Calculated properties

Crystal; Symmetry; Method; Result
FeNa2Se2; Ibam, No. 72; r2SCAN meta-GGA; "occupation n_3d per Fe atom 6.5; mean energy of the filled iron 3d states measured from the valence band edge -2.94 eV; occupation n_4p per Se atom 5.1; mean energy of the filled selenium 4p states measured from the valence band edge -2.64 eV"
PaScSe4; C2/m, No. 12; r²SCAN+rVV10; "occupation n_3d per Sc atom 1.6; occupation n_6d per Pa atom 2.8; occupation n_5f per Pa atom 1.6; mean energy of the filled protactinium 5f states measured from the valence band edge -1.29 eV; occupation n_4p per Se atom 4.4; mean energy of the filled selenium 4p states measured from the valence band edge -2.01 eV"
LiMn2SbO6; R3; r²SCAN+U; "occupation n_2p per O atom 5.1; mean energy of the filled oxygen 2p states measured from the valence band edge -3.81 eV"
Au7GeBi2; P-4m2; r2SCAN meta-GGA; "occupation n_6s per Bi atom 2.0; normalized first moment of the occupied Bi 6s projected density of states about EF -11.12 eV; occupation n_6p per Bi atom 3.1; normalized first moment of the occupied Bi 6p projected density of states about EF -3.46 eV"
Ga2Ge5Y4; P2/m, No. 10; r2SCAN meta-GGA; "occupation n_4d per Y atom 2.1; normalized first moment of the occupied Y 4d projected density of states about EF -2.45 eV; occupation n_4s per Ga atom 1.0; normalized first moment of the occupied Ga 4s projected density of states about EF -7.49 eV; occupation n_4p per Ga atom 2.3; normalized first moment of the occupied Ga 4p projected density of states about EF -3.41 eV"
Cu2InSn2; C2/c, No. 15; r2SCAN meta-GGA; "occupation n_3d per Cu atom 9.7; normalized first moment of the occupied Cu 3d projected density of states about EF -3.68 eV; occupation n_5s per In atom 1.4; normalized first moment of the occupied In 5s projected density of states about EF -5.06 eV; occupation n_5p per In atom 2.0; normalized first moment of the occupied In 5p projected density of states about EF -3.42 eV"
pyrochlore Hg2O7Os2; -; r2SCAN meta-GGA; "occupation n_5d per Hg atom 9.9; normalized first moment of the occupied Hg 5d projected density of states about EF -6.00 eV; occupation n_5d per Os atom 5.3; normalized first moment of the occupied Os 5d projected density of states about EF -4.60 eV; occupation n_2p per O atom 4.9; normalized first moment of the occupied O 2p projected density of states about EF -4.52 eV"
Ga2La3; P4/mbm, No. 127; r2SCAN meta-GGA; "occupation n_5d per La atom 2.1; normalized first moment of the occupied La 5d projected density of states about EF -1.20 eV; occupation n_4f per La atom 0.1; normalized first moment of the occupied La 4f projected density of states about EF -0.73 eV; occupation n_4s per Ga atom 1.2; normalized first moment of the occupied Ga 4s projected density of states about EF -5.78 eV"